DFT results

With HSE12s, we obtain for the NbTa6(10-11) surface (R-3, #148) (film 8.2 angstroms in thickness) (remark: doubtful: it includes the strain energy of another functional's geometry) a surface energy per unit area of 2.90 J/m2.